Calculated properties

At the r²SCAN level, Gd₃GaO (space group P4̄m2) shows a magnetic moment per formula unit of 0.00 μB. At the GGA-PBEsol level, MoRu2IrO8 (space group Pm) (remark: doubtful: the cell isn't fully relaxed) shows a total magnetic moment per formula unit of 0.00 μB. According to r²SCAN+rVV10, Ba₂MnAuTe₂F₃ (space group P3̄m1) has a magnetic moment per formula unit of 0.00 μB. According to r²SCAN+U, Cs₂MnCl₄ (cesium tetrachloromanganate(II)) (space group I4/mmm) has a magnetic moment per formula unit of 0.00 μB.